First-principles data

r²SCAN+rVV10 with HSE06 band edges gives the NaCl(100) (Fm-3m)/CuBr(110) (F-43m) interface, lattice match 2 a valence offset (film less substrate) of -2.54 eV and a conduction offset (film less substrate) of 1.96 eV. r²SCAN+rVV10 with HSE06 band edges gives the LiF(100) (Fm-3m)/KZnF3(100) (Pm-3m) interface a valence offset (film less substrate) of -1.18 eV and a conduction offset (film less substrate) of 4.29 eV.